DFT results

| crystal | symmetry | case | theory | result | experiment |
|---|---|---|---|---|---|
| orthorhombic Mn-Co compound MnCo | Pmm2, #25 | - | r2SCAN | E_above_hull 294 meV per atom; cohesive energy per atom 3.87 eV/atom; density of states at the Fermi level 0.61 per eV per atom; unrenormalized Sommerfeld coefficient γ<sub>0</sub> 2.86 mJ/(mol K²); density ρ 7.62 g/cm³ | - |
| tetragonal hafnium niobium germanide (Hf<sub>2</sub>NbGe) | P4/mmm, #123 | - | PBEsol+DMFT | γ<sub>el</sub> 8.520 mJ/(mol K²) | - |
| orthorhombic VCaO<sub>3</sub> | Pnma, #62 | element: O | PBEsol, harmonic | ratio of upper to lower edge frequency of the lowest phonon band gap (PBEsol, 1 if no gap) 1; phonon zero-point energy (ZPE) with the PBEsol functional 65.6 meV per atom; vibrational contribution to the entropy at T = 298 K from DFT-PBEsol 89.5 J/(mol K); O-projected mean phonon frequency from PBEsol 423 cm^-1; PBEsol average force constant of oxygen 191 N/m; DFT-PBEsol per-axis ⟨u²⟩^(1/2) of O at T = 0 K 0.0548 Å | - |
| orthorhombic SrSb<sub>2</sub>Te<sub>4</sub> | Pnma, #62 | - | PET-MAD, harmonic, at constant volume, on a structure that the potential relaxed and DFT didn't | constant-volume heat capacity C<sub>V</sub> at 298 K (MLIP, harmonic approximation) 172.2 J/(mol K) | - |
| cubic Sc<sub>3</sub>SbTe<sub>3</sub> | I4<sub>1</sub>32, #214 | - | r2SCAN+rVV10 | E_above_hull 8 meV per atom; cohesive energy per atom 4.62 eV/atom; density of states at the Fermi level 0.06 per eV per atom; unrenormalized Sommerfeld coefficient γ<sub>0</sub> 0.98 mJ/(mol K²); density ρ 5.34 g/cm³; E<sub>form</sub> (SOC) -1.340 eV/atom | - |
| cubic NiPS | P2<sub>1</sub>3, #198 | - | r2SCAN | heat capacity at constant volume (50 K) 6.6 J/(mol K); heat capacity at constant volume (100 K) 28.5 J/(mol K); heat capacity at constant volume (200 K) 55.5 J/(mol K); heat capacity at constant volume (298 K) 64.8 J/(mol K); heat capacity at constant volume (600 K) 72.0 J/(mol K); heat capacity at constant volume (1000 K) 73.8 J/(mol K) | - |
| hexagonal niobium telluride (Nb<sub>3</sub>Te<sub>4</sub>) | P6<sub>3</sub>/m, #176 | - | r2SCAN+rVV10 | E_above_hull 0.0 meV per atom; cohesive energy per atom 4.89 eV/atom; density of states at the Fermi level 0.48 per eV per atom; unrenormalized Sommerfeld coefficient γ<sub>0</sub> 7.84 mJ/(mol K²); density ρ 7.20 g/cm³; E<sub>form</sub> (SOC) -0.553 eV/atom | Sommerfeld coefficient = 18.69 mJ/(mol K²) |
| inverse Heusler GaCoTi<sub>2</sub> | - | - | PBEsol+DMFT | γ<sub>el</sub> 42.96 mJ/(mol K²) | - |